Simulation summary

* C40 vanadium disilicide: r2SCAN unit-cell volume (9 atoms) 112.4 Å³
* CsFeSe₂O₈ [C2/m]: r2SCAN+U unit-cell volume 439.0 Å³, number of formula units Z 2
* ZnCu₂SiSe₂Te₂ [Fmm2]: PBEsol unit-cell volume (32 atoms) 745.5 Å³
* Al8PAs7 [Cm]: revPBE unit-cell volume 755.5 Å³, number of formula units Z 2, volume per atom 23.61 Å³
* ZnRh₂Nb [P4/mmm]: PET-MAD-S 1.6 (machine-learned potential) unit-cell volume 58.36 Å³, number of formula units Z 1
* MgRu [P41]: r2SCAN unit-cell volume (40 atoms) 635.2 Å³
* hexagonal gallium mononitride: AM05 unit-cell volume (4 atoms) 45.37 Å³, volume per atom 11.34 Å³
* β-tungsten monoboride [Cmcm]: HSE06 unit-cell volume (8 atoms) 82.21 Å³, volume per atom 10.28 Å³
* RuPd2NiGe2 [P4/nmm]: PBEsol unit-cell volume 169.9 Å³, number of atoms in the cell 12
* ordered Mg₀.₂₅Cd₀.₇₅Te [Amm2]: PET-OMat-S (machine-learned potential) unit-cell volume (16 atoms) 574.1 Å³, volume per atom 35.88 Å³
* SnCr₂Te₄ [Fd-3m]: r2SCAN+rVV10 unit-cell volume 1668 Å³, number of atoms in the cell 56
* Ni₂MnGe₂ [Cmcm]: PET-OMat-S (machine-learned potential) unit-cell volume (Z = 4) 281.7 Å³
* ordered Mg₀.₆₂₅Zn₀.₃₇₅O [R3m]: rigid-ion Morse (force field) unit-cell volume (hexagonal axes) 448.6 Å³, number of atoms in the cell 48
* sodium triborate (NaB₃O₅) [Cc]: PBE unit-cell volume 479.2 Å³, number of atoms in the cell 36
* BiHfSrKO₆ [F-43m]: vdW-DF-cx unit-cell volume (40 atoms) 577.3 Å³
* SrSb [P-62m]: PET-OMAD-S (machine-learned potential) unit-cell volume (12 atoms) 432.8 Å³
* GaAgGeSe₄ [I-4]: r2SCAN unit-cell volume (Z = 2) 356.9 Å³
* PbSn₂Si₅ [Pm]: GFN1-xTB (tight binding) unit-cell volume (8 atoms) 211.9 Å³, volume per atom 26.49 Å³
* rhombohedral ferric fluoride [R-3c]: HSE06 (remark: not the ground state) unit-cell volume (hexagonal axes, Z = 6) 323.9 Å³
* SrCo2O3 [Cmmm]: PET-OMat-S (machine-learned potential) unit-cell volume 164.6 Å³, number of formula units Z 2
* Ni₂PdPtSi₂Ge₂ [Pm]: r2SCAN unit-cell volume (Z = 1) 113.1 Å³
* BiPbK₂Sb [Ima2]: vdW-DF2 unit-cell volume (Z = 4) 924.5 Å³, volume per atom 46.23 Å³
* ZnCdMgTeO₆ [R3]: r2SCAN+D3(BJ)-ATM unit-cell volume (hexagonal axes, 30 atoms) 335.6 Å³, volume per atom 11.19 Å³
* Cu₂SrO₂ [I4₁/amd]: vdW-DF-cx unit-cell volume (Z = 4) 288.0 Å³
* Sc3IrRuTl [I4/mmm]: PBEsol unit-cell volume (24 atoms) 435.4 Å³
* CuPt-ordered Ga₂PAs: PET-OMAD-S+D3(BJ) (machine-learned potential) unit-cell volume (hexagonal axes) 248.8 Å³, number of formula units Z 3
* FeYCaK₇ [R-3m]: r2SCAN unit-cell volume (hexagonal axes) 3435 Å³, number of atoms in the cell 60, volume per atom 57.25 Å³
* Sr2Fe3O6Br [Fmm2]: r2SCAN unit-cell volume (Z = 8) 1800 Å³, volume per atom 18.75 Å³
* Al₄RhRu₃ [Im-3m]: MACE-MPA-0 (machine-learned potential) unit-cell volume 217.2 Å³, number of formula units Z 2, volume per atom 13.58 Å³
* La2Ni6ZnGe [C2/m]: r2SCAN unit-cell volume 333.8 Å³, number of atoms in the cell 20
* ordered Zn₀.₆₂₅Cd₀.₃₇₅Te [P1]: PBEsol unit-cell volume (16 atoms) 570.0 Å³
* cadmium monoxide (CdO) [P3m1]: B3PW91 unit-cell volume 199.5 Å³, number of formula units Z 6, volume per atom 16.62 Å³